Calculated properties

Formula	Symmetry	Functional	Result
Tl2SeS2	Cmc21	r²SCAN+rVV10	energy above hull (E_hull) 29 meV/atom; atomisation energy per atom 2.97 eV per atom; mass density 6.82 g/cm³; formation energy E_f calculated with spin–orbit coupling (SOC) -0.198 eV per atom
Mg2BeCl6	C2/c	r²SCAN+rVV10	energy above hull (E_hull) 94 meV/atom; atomisation energy per atom 3.67 eV per atom; mass density 2.04 g/cm³
V4O5F7	P1	r²SCAN+U	energy above hull (E_hull) 5 meV/atom; mass density 3.48 g/cm³
Li2SnGeSe4	Cm	r²SCAN+rVV10	energy above hull (E_hull) 14 meV/atom; atomisation energy per atom 3.47 eV per atom; mass density 4.47 g/cm³; formation energy E_f calculated with spin–orbit coupling (SOC) -0.769 eV per atom
Tl3AcNp2Te6	C2/m	r²SCAN+rVV10	energy above hull (E_hull) 11 meV/atom; atomisation energy per atom 4.10 eV per atom; mass density 7.76 g/cm³
Ca2HgF6	Immm	r²SCAN	energy above hull (E_hull) 1 meV/atom; atomisation energy per atom 4.47 eV per atom; mass density 5.31 g/cm³; formation energy E_f calculated with spin–orbit coupling (SOC) -3.359 eV per atom
Rb2AlNp3O12	C2/m	r²SCAN+U	energy above hull (E_hull) 58 meV/atom; mass density 6.12 g/cm³
Rb2SnTeS5	Cmc21	r²SCAN+rVV10	energy above hull (E_hull) 34 meV/atom; atomisation energy per atom 3.29 eV per atom; mass density 3.66 g/cm³; formation energy E_f calculated with spin–orbit coupling (SOC) -0.728 eV per atom
Ba2NbMoO6	Fm-3m	r²SCAN+U	energy above hull (E_hull) 0.0 meV/atom; mass density 6.67 g/cm³
SrAgCrF6	P21/c	r²SCAN+U	energy above hull (E_hull) 0.0 meV/atom; mass density 4.75 g/cm³
C9H9N3O4	P-1	r²SCAN+rVV10	energy above hull (E_hull) 303 meV/atom; atomisation energy per atom 4.92 eV per atom; mass density 1.56 g/cm³
C8H5N5	P-1	r²SCAN+rVV10	energy above hull (E_hull) 326 meV/atom; atomisation energy per atom 5.24 eV per atom; mass density 1.43 g/cm³
SrLaReN4	P21/m	r²SCAN	energy above hull (E_hull) 0.0 meV/atom; atomisation energy per atom 5.71 eV per atom; mass density 6.33 g/cm³; formation energy E_f calculated with spin–orbit coupling (SOC) -1.067 eV per atom
Rb5CuSb2	R-3m	r²SCAN+rVV10	energy above hull (E_hull) 1 meV/atom; atomisation energy per atom 2.20 eV per atom; mass density 3.93 g/cm³; formation energy E_f calculated with spin–orbit coupling (SOC) -0.463 eV per atom
Na4LiCuF8	Cmmm	r²SCAN	energy above hull (E_hull) 36 meV/atom; atomisation energy per atom 3.85 eV per atom; mass density 2.84 g/cm³
MnGa2TeS3	P1	r²SCAN	energy above hull (E_hull) 34 meV/atom; atomisation energy per atom 3.65 eV per atom; mass density 4.07 g/cm³; formation energy E_f calculated with spin–orbit coupling (SOC) -0.781 eV per atom
AgCu2ZrCl8	P-1	r²SCAN+rVV10	energy above hull (E_hull) 22 meV/atom; atomisation energy per atom 3.63 eV per atom; mass density 3.60 g/cm³
Hg2CdTe2S	Cmc21	r²SCAN+rVV10	energy above hull (E_hull) 56 meV/atom; atomisation energy per atom 2.13 eV per atom; mass density 7.10 g/cm³; formation energy E_f calculated with spin–orbit coupling (SOC) -0.321 eV per atom
Rb4VF6	R-3c	r²SCAN+U	energy above hull (E_hull) 14 meV/atom; mass density 3.99 g/cm³
CsAgSnBr6	P312	r²SCAN+rVV10	energy above hull (E_hull) 84 meV/atom; atomisation energy per atom 2.77 eV per atom; mass density 4.02 g/cm³; formation energy E_f calculated with spin–orbit coupling (SOC) -0.953 eV per atom
MnInCrS4	Imma	r²SCAN	energy above hull (E_hull) 23 meV/atom; atomisation energy per atom 3.97 eV per atom; mass density 4.10 g/cm³
Rb5SrNbP4	Cc	r²SCAN+rVV10	energy above hull (E_hull) 0.0 meV/atom; atomisation energy per atom 3.19 eV per atom; mass density 3.30 g/cm³
K2Ag4Se3	C2/m	r²SCAN	energy above hull (E_hull) 0.0 meV/atom; atomisation energy per atom 2.94 eV per atom; mass density 5.49 g/cm³
BaCaGa4O8	Imm2	r²SCAN	energy above hull (E_hull) 0.0 meV/atom; atomisation energy per atom 5.20 eV per atom; mass density 4.97 g/cm³
RbK3Na2As2	P3m1	r²SCAN+rVV10	energy above hull (E_hull) 3 meV/atom; atomisation energy per atom 2.00 eV per atom; mass density 2.54 g/cm³
RbSnF5	C2/c	r²SCAN	energy above hull (E_hull) 18 meV/atom; atomisation energy per atom 4.06 eV per atom; mass density 3.38 g/cm³; formation energy E_f calculated with spin–orbit coupling (SOC) -2.859 eV per atom
KSc3Te5	C2/m	r²SCAN+rVV10	energy above hull (E_hull) 4 meV/atom; atomisation energy per atom 4.36 eV per atom; mass density 4.71 g/cm³; formation energy E_f calculated with spin–orbit coupling (SOC) -1.449 eV per atom
Y4CoSe3	P2/c	r²SCAN	energy above hull (E_hull) 30 meV/atom; atomisation energy per atom 5.15 eV per atom; mass density 5.59 g/cm³
Fr3WH7	Fmm2	r²SCAN	energy above hull (E_hull) 0.0 meV/atom; mass density 6.47 g/cm³; formation energy E_f calculated with spin–orbit coupling (SOC) -0.146 eV per atom
Tl2ThSe3	C2/m	r²SCAN+rVV10	energy above hull (E_hull) 0.0 meV/atom; atomisation energy per atom 4.46 eV per atom; mass density 7.72 g/cm³; formation energy E_f calculated with spin–orbit coupling (SOC) -1.216 eV per atom
La2AgGaSe5	Cmc21	r²SCAN+rVV10	energy above hull (E_hull) 25 meV/atom; atomisation energy per atom 4.64 eV per atom; mass density 6.34 g/cm³
KMg2Cl5	Cmcm	r²SCAN	energy above hull (E_hull) 42 meV/atom; atomisation energy per atom 3.50 eV per atom; mass density 2.31 g/cm³